Simulation summary

| Crystal | Space group | Method | Result |
|---|---|---|---|
| LiCa | No. 123 | PET-OMAD-S (machine-learned potential) | unit cell volume (Z = 1) 61.02 Å³ |
| AlB4As5 | No. 160 | r2SCAN | cell volume (hexagonal axes) 461.4 Å³; number of formula units Z 3 |
| Fr2NaPuCl6 | No. 225 | r2SCAN+U | unit cell volume (Z = 4) 1316 Å³ |
| LiErO2 | No. 140 | r2SCAN | conventional cell volume (Z = 4) 160.0 Å³ |